According to r²SCAN+rVV10 with HSE06 band edges, a hexagonal carbon(0001)/rubidium hexachloroplumbate (111) stack (remark: this method failed a lab check: a barrier's change between two metals on one substrate) has an electron barrier of 0.121 eV and a hole barrier of 2.16 eV.

At the r²SCAN+rVV10 with HSE06 band edges level, a holmium arsenide (100)/MgB9N(0001) stack (remark: this method failed a lab check: a barrier's change between two metals on one substrate; 4f levels left out) shows an electron barrier of 1.20 eV and a hole barrier of 1.16 eV.